* Ni4Ag2Si7 [C2/m]: r²SCAN interband ε2 at 0.5 eV 29, interband ε2 at 0.75 eV 28, interband ε2 at 1 eV 35, interband ε2 at 1.25 eV 34, interband ε2 at 1.5 eV 25, interband ε2 at 2 eV 19
* Ti₅RhIr₆ [Immm, #71]: r²SCAN interband ε2 at 3 eV 30, interband ε2 at 5 eV 13
* Sc₂HfZnN [P4/mmm, #123]: r²SCAN interband ε2 at 0.5 eV 1.9, interband ε2 at 0.75 eV 4.3, interband ε2 at 1 eV 11, interband ε2 at 1.25 eV 14, interband ε2 at 1.5 eV 17, interband ε2 at 2 eV 16
* TiNb₂C₂ [C2/c, #15]: r²SCAN interband ε2 at 3 eV 13, interband ε2 at 5 eV 10
* Hf₂ZrIn₃ [Cmmm, #65]: r²SCAN interband ε2 at 3 eV 16, interband ε2 at 5 eV 12
* Tb₁₀B₂Br₁₅ [P1̄, #2]: r2SCAN+rVV10 interband ε2 at 3 eV 2.4, interband ε2 at 5 eV 2.2
* LaRhPdSn2 [P21/m]: r²SCAN interband ε2 at 3 eV 7.9, interband ε2 at 5 eV 7.8
* Ca₃AuIn₂ [P4/mmm, #123]: r²SCAN interband ε2 at 3 eV 7.5, interband ε2 at 5 eV 4.1
* Zr₅RuSb₃ [P6₃/mcm, #193]: r²SCAN interband ε2 at 0.5 eV 66, interband ε2 at 0.75 eV 43, interband ε2 at 1 eV 35, interband ε2 at 1.25 eV 29, interband ε2 at 1.5 eV 24, interband ε2 at 2 eV 24
* Sc₆As₂TeS₃ [C2/m, #12]: r²SCAN interband ε2 at 3 eV 6.9, interband ε2 at 5 eV 7.9
* KY₂Ti₂O₅S₂ [P4/mmm, #123]: r²SCAN interband ε2 at 0.5 eV 0.49, interband ε2 at 0.75 eV 0.63, interband ε2 at 1 eV 0.56, interband ε2 at 1.25 eV 1.3, interband ε2 at 1.5 eV 4.6, interband ε2 at 2 eV 0.12
* Sc₃Mg₂Pd₄ [P3̄m1, #164]: r²SCAN interband ε2 at 3 eV 9.0, interband ε2 at 5 eV 7.3
* Ba₂CaFeO₆ [Fm3̄m, #225]: r2SCAN+U interband ε2 at 0.5 eV 5.7, interband ε2 at 0.75 eV 2.7, interband ε2 at 1 eV 1.2, interband ε2 at 1.25 eV 1.1, interband ε2 at 1.5 eV 0.19, interband ε2 at 2 eV 0.03
* ScZn₂In [Amm2, #38]: r²SCAN interband ε2 at 0.5 eV 42, interband ε2 at 0.75 eV 37, interband ε2 at 1 eV 40, interband ε2 at 1.25 eV 36, interband ε2 at 1.5 eV 29, interband ε2 at 2 eV 21
* Zr₂AgGa₂ [C2/m, #12]: r²SCAN interband ε2 at 0.5 eV 53, interband ε2 at 0.75 eV 45, interband ε2 at 1 eV 37, interband ε2 at 1.25 eV 29, interband ε2 at 1.5 eV 23, interband ε2 at 2 eV 15
* Pd₄Zn₈In [Pmm2, #25]: r²SCAN interband ε2 at 0.5 eV 119, interband ε2 at 0.75 eV 69, interband ε2 at 1 eV 34, interband ε2 at 1.25 eV 25, interband ε2 at 1.5 eV 20, interband ε2 at 2 eV 12
* Mg₃Ni [P4₂/mnm, #136]: r²SCAN interband ε2 at 3 eV 11, interband ε2 at 5 eV 2.4
* ZrNbAu [P4/nmm, #129]: r²SCAN interband ε2 at 3 eV 21, interband ε2 at 5 eV 12
* Sc₂Au₈Al [Immm, #71]: r²SCAN interband ε2 at 3 eV 10, interband ε2 at 5 eV 7.0
* Mo3Cr3Si2 [R32]: r²SCAN interband ε2 at 0.5 eV 65, interband ε2 at 0.75 eV 53, interband ε2 at 1 eV 38, interband ε2 at 1.25 eV 32, interband ε2 at 1.5 eV 36, interband ε2 at 2 eV 38
* Ca2Pd4GaSi3 [P-4m2]: r²SCAN interband ε2 at 0.5 eV 79, interband ε2 at 0.75 eV 54, interband ε2 at 1 eV 32, interband ε2 at 1.25 eV 24, interband ε2 at 1.5 eV 16, interband ε2 at 2 eV 13
* Ca₂Ni₃IrSi₄ [P4̄m2, #115]: r²SCAN interband ε2 at 0.5 eV 60, interband ε2 at 0.75 eV 50, interband ε2 at 1 eV 47, interband ε2 at 1.25 eV 28, interband ε2 at 1.5 eV 18, interband ε2 at 2 eV 15
* TiNiRhPt [Pmmm, #47]: r²SCAN interband ε2 at 3 eV 28, interband ε2 at 5 eV 6.3
* Nb2NiB2 [Cmmm]: r²SCAN interband ε2 at 0.5 eV 71, interband ε2 at 0.75 eV 44, interband ε2 at 1 eV 30, interband ε2 at 1.25 eV 23, interband ε2 at 1.5 eV 23, interband ε2 at 2 eV 23
* CaMg₂Pd₂As₂ [R3̄m, #166]: r²SCAN interband ε2 at 0.5 eV 11, interband ε2 at 0.75 eV 4.0, interband ε2 at 1 eV 7.0, interband ε2 at 1.25 eV 13, interband ε2 at 1.5 eV 15, interband ε2 at 2 eV 10
* half-Heusler MnPtSn [F-43m]: r²SCAN interband ε2 at 3 eV 9.9, interband ε2 at 5 eV 6.5
* Zr₃Ru₂Ag [P4/mmm, #123]: r²SCAN interband ε2 at 0.5 eV 41, interband ε2 at 0.75 eV 36, interband ε2 at 1 eV 47, interband ε2 at 1.25 eV 36, interband ε2 at 1.5 eV 28, interband ε2 at 2 eV 20
* Pt₅Cu₂ [C2/c, #15]: r²SCAN interband ε2 at 3 eV 13, interband ε2 at 5 eV 5.4
* Y₈AsP₃Se₄ [R3̄m, #166]: r²SCAN interband ε2 at 3 eV 5.4, interband ε2 at 5 eV 8.0
* Ba2Sr3InAl5 [P-6m2]: r²SCAN interband ε2 at 3 eV 13, interband ε2 at 5 eV 4.3
* Y₄SbTe₃ [I4/mmm, #139]: r2SCAN+rVV10 interband ε2 at 3 eV 5.5, interband ε2 at 5 eV 9.9
* LaIrPH [P4/nmm, #129]: r²SCAN interband ε2 at 0.5 eV 18, interband ε2 at 0.75 eV 15, interband ε2 at 1 eV 14, interband ε2 at 1.25 eV 20, interband ε2 at 1.5 eV 17, interband ε2 at 2 eV 16